Computed values

compound; symmetry; system; method; result; measured
Cs2CoO3; C2/m; -; DFT-r2SCAN; calculated band gap E_g 1.07 eV; -
Ga; Fm-3m; no spin; DFT-r2SCAN; "density ρ 6.49 g/cc; cohesive energy (E_coh) 2.70 eV per atom; total density of states (TDOS) at E_F 0.40 per eV per atom"; "Ga (Cmce): density 5.904 g/cm³ (near STP); Ga (orthorhombic, Cmce): cohesive energy 2.81 eV per atom"
hexagonal MoAs (molybdenum monoarsenide); P-6m2, hexagonal; -; r2SCAN+rVV10; mean atomic volume 16.0 A^3/atom; -
trigonal Ta2WCN2; P3m1, trigonal; -; DFT-r2SCAN; lowest zone-center optical phonon frequency (negative if imaginary) 128.6 cm^-1; -